Computed values

formula  space group  case  method  remark  result
scheelite-type YVO4  I4_1/a  conduction electrons  r2SCAN+SOC  -  Seebeck coefficient at 600 K (doping 1e+18 per cm³) -820 μV/K; Seebeck coefficient at 600 K (doping 1e+19 per cm³) -622 μV/K; Seebeck coefficient at 600 K (doping 1e+20 per cm³) -425 μV/K; Seebeck coefficient at 600 K (doping 1e+21 per cm³) -233 μV/K
Cd31SnSe24S8  Cm  -  HSEsol  -  computed band gap 0.9 eV
ZrCuSiAs-type LaZnAsO  P4/nmm  -  r2SCAN shifted to the HSE06 gap  -  computed onset above band gap 1.21 eV; onset of direct absorption at 10 per μm 2.99 eV; direct absorption at 589 nm 0.033 per μm; efficiency of an ideal solar cell 0.5 μm thick by direct absorption 6.1 %
ScTlSnBr6  P312  under uniaxial strain of -0.75% in the [1-100] direction  PBEsol  without LO-TO splitting  highest zone-center phonon 229 cm⁻¹
LuHS  P-6m2  -  r2SCAN  -  electron mass (in the ab plane) 0.24 m_e; electron mass (along c) 0.55 m_e
CaCo3(P2O7)2  P21/c  (10-1) surface, ending in half a plane of O over Co, O (out of PO), O, P (out of PO), half a plane of O and O  r2SCAN+U  -  outer atoms move out from slab middle (O) 0.17 Å
ScNbGe  P4/nmm  -  MACE-MPA-0 (machine-learned potential)  -  formation energy -0.7 eV per atom
CuGaGeS4  I-4  holes  r2SCAN+SOC  -  Seebeck coefficient at 300 K (doping 1e+18 per cm³) 709 μV/K; Seebeck coefficient at 300 K (doping 1e+19 per cm³) 511 μV/K; Seebeck coefficient at 300 K (doping 1e+20 per cm³) 316 μV/K; Seebeck coefficient at 300 K (doping 1e+21 per cm³) 142 μV/K
Hf2PS2  R-3m  -  r2SCAN+rVV10  -  unscreened plasma energy of free electrons 3.83 eV; least unscreened plasma energy over polarisations 1.07 eV; lowest plasmon 1.11 eV; interband onset 0.93 eV; width of clear window above plasmon 0.00 eV; sunlight absorbed by an opaque piece 59 %
SrZrO3–PbHfO3 heterointerface on a (001) CaZrO3 substrate  -  -  a dielectric-dependent hybrid+SOC  this method failed a lab check: barrier for electrons  electron barrier from the first layer into the second -1.54 eV
NaBa4Sb3O12  Im-3m  Mn dopant on a Sb site, at the chemical potential limit most favorable to the defect  r2SCAN with HSE06 band edges  -  formation energy with Fermi level at valence band top (charge +2) 0.20 eV; formation energy with Fermi level at valence band top (charge -2) 5.70 eV
ordered Sn0.75Si0.25O2  C2  -  vdW-DF2  -  volume 22 Å³ per atom
CaAuCd  Pnma  -  r2SCAN  -  field gradient Vzz (Ca) 1.28 ×10²¹ V/m²; field gradient's asymmetry (Ca) 0.24; quadrupole coupling size (Ca) 1.26 MHz; highest NQR line (Ca) 0.269 MHz; field gradient Vzz (Cd) -5.86 ×10²¹ V/m²; field gradient's asymmetry (Cd) 0.05
amorphous Hf52Nb23Al14La11 oxide  -  -  r2SCAN+rVV10  a learned potential made the glass; this method failed its lab check; its conductivities tend to be low  Allen-Feldman thermal conductivity at 300 K 0.789 W/(m K); thermal diffusivity at 300 K 0.327 mm²/s
CdMoO2(PO4)  P21/c  -  r2SCAN+U  -  electron effective mass 37.00 electron masses
Cs2GeSe2S  C2/m  -  r2SCAN+rVV10  -  gap slope with pressure 17.4 meV/GPa; computed gap slope with log volume -0.27 eV; computed least direct gap slope with log volume -0.47 eV; hydrostatic bulk modulus 15.4 GPa